First-principles data

r2SCAN+D3(BJ) predicts that a two-dimensional structure of Zr2TiTe6 (C2/m, #12) (1-layer) has a cleavage energy Ecl of 0.4 J m⁻².
In experiments on Bi2Te3 (R-3m), the smallest direct gap is 0.18 eV, the band gap is 0.13 eV (trigonal) and the density is 7.8587 g/cm³ (293 K, maximum-melting composition, slightly Bi-rich). HSE06+D3 gives Bi2Te3 (R-3m, #166) a calculated direct band gap of 0.63 eV, a calculated electronic band gap Eg with SOC included of 0.17 eV, a volumetric mass density of 8.21 g/cc and an energy above the convex hull of competing phases of -59 meV per atom.
DFT-r2SCAN gives Ca2MgO3 (P-3m1) an atomic volume of 12 Å3/atom.
r2SCAN+U predicts that Ti2NbO5 (Pca2_1, #29) has an atomic volume of 11 Å3/atom.
DFT-r2SCAN predicts that FeNiSi (P6_3/mmc, #194) (remark: metallic, and in good metals electrons carry most of the heat) has a B/G of 3.18, a longitudinal sound velocity of 6.24 km s⁻¹, a shear-wave speed cs of 2.94 km s⁻¹, a Debye sound velocity vD of 3.31 km s⁻¹, a θD of 441 K and a minimum lattice thermal conductivity of 1.4 W/m·K.
DFT-r2SCAN predicts that Ca3Cu2Ga9 (Immm) has a spectral extent of optical hyperbolicity of 0.00 eV and a mean interband ε″ (800–2500 nm) of 42.
DFT-r2SCAN gives Hf4CoNiAs2 (Pm, #6) a density of electronic states at εF of 0.45 per eV per atom.
r2SCAN + spin-orbit coupling gives Ac2CdCl8 (C2/m, #12) a spin-splitting energy ΔE (VB) of 0.00 meV, a valence-band spin-splitting coefficient α of 0.00 eV Å, a magnitude of the conduction-band spin splitting of 0.00 meV and a linear spin-splitting coefficient of the conduction band of 0.00 eV Å.
DFT-r2SCAN gives Hf4SiN2 (Cmcm) a 5d-projected electron count per Hf site in the occupied bands of 2.8, a band center ε_5d − EF of occupied Hf states of -3.17 eV, a 3p-projected electron count per Si site in the occupied bands of 3.0, a band center ε_3p − EF of occupied Si states of -3.54 eV, a 2p-projected electron count per N site in the occupied bands of 4.1 and a band center ε_2p − EF of occupied N states of -5.45 eV.
r2SCAN+rVV10 predicts that 2H-MoSeS (P63mc) (at 300 K) has a frequency ω at which the normalized cumulative κL reaches 50% of 83 1/cm and a frequency ω at which the normalized cumulative κL reaches 90% of 143 1/cm.
HSE06 + spin-orbit coupling gives mobile electrons in Sr2CaBN3 (P4/mmm, #123) a thermoelectric power at 900 K and a carrier density of 1e+18 cm⁻³ of -507 uV/K, a thermoelectric power at 900 K and a carrier density of 1e+19 cm⁻³ of -311 uV/K and a thermoelectric power at 900 K and a carrier density of 1e+20 cm⁻³ of -138 uV/K.
DFT-r2SCAN predicts that La2Pt4AuSb3 (P-4m2, #115) has a ΔEf of -0.9 eV/atom.